r2SCAN run on Ta2CrMn [Fm-3m] finished: magnetic moment = 0.18 μB per atom
r2SCAN run on tetragonal ordered SrMg0.5Zn1.5Ag2 [P-4m2] finished: reflectance (450 nm) = 78 %, reflectance (550 nm) = 80 %, reflectance (633 nm) = 81 %, reflectance (650 nm) = 81 %
r²SCAN+rVV10 run on I41/amd Sn(100) on P63/mmc Co(0001) finished: work of separation = 2.50 J/m², shortest distance across = 2.53 Å, contact potential = -0.93 eV
PET-OMAD-S (machine-learned potential) run on RuSi [Pnma] finished: volume = 13.2 Å³ per atom
HSE06 run on triclinic C8H12ClNO6 [P-1] finished: calculated least direct gap = 5.06 eV, calculated band gap with spin-orbit coupling = 5.03 eV
DD-RSH-CAM run on tetragonal AgIn2PSe2 [I-4m2], P-on-Se antisite (P_Se) finished: transition level above valence band (+1/0) = 0.11 eV, transition level below conduction band (+1/0) = 0.99 eV, transition level above valence band (0/-1) = 0.80 eV, transition level below conduction band (0/-1) = 0.30 eV
r2SCAN run on TiTa3Ir4 [P4/mmm] finished: colour CIELAB (L*) = 77, colour CIELAB (a*) = -2, colour CIELAB (b*) = -5, colour CIELAB (C*) = 5
r²SCAN + SOC run on K2PdSe2 [Immm] (remark: The undoped crystal's own electrons and holes change the coefficient by 10 μV/K or more up to 10¹⁹ per cm³ at 900 K, and the second set's often at heavier doping and lower temperature too. Those values, of which some even have their sign reversed, hang on the gap, and on giving electrons and holes the same relaxation time. r2SCAN usually makes a gap too narrow. HSE06 gives these bands a gap of 1.62 eV) finished: undoped conductivity over relaxation time (a, 600 K) = 0.0021 ×10¹⁸ per Ω m s, undoped conductivity over relaxation time (a, 900 K) = 0.10 ×10¹⁸ per Ω m s, undoped conductivity over relaxation time (b, 600 K) = 0.0013 ×10¹⁸ per Ω m s, undoped conductivity over relaxation time (b, 900 K) = 0.066 ×10¹⁸ per Ω m s, undoped conductivity over relaxation time (c, 600 K) = 4.1e-05 ×10¹⁸ per Ω m s, undoped conductivity over relaxation time (c, 900 K) = 0.0016 ×10¹⁸ per Ω m s
r2SCAN run on orthorhombic Ti5C4O [Immm] finished: resistivity times mean free path along worst axis = 28.6 ×10⁻¹⁶ Ω m²
r2SCAN run on trigonal La4Ag3Zn2 [P-3m1] finished: states at the Fermi level per eV per atom of its element (La 5d) = 1.15, states at the Fermi level per eV per atom of its element (La 4f) = 0.13, states at the Fermi level per eV per atom of its element (Ag 4d) = 0.068, states at the Fermi level per eV per atom of its element (Zn 3d) = 0.014
r2SCAN run on trigonal Sr2SF2 [P-3m1], (01-13)-oriented surface finished: surface energy = 0.55 J/m²
HSE06 run on K2MnPo2 [Ibam] finished: calculated band gap = 2.35 eV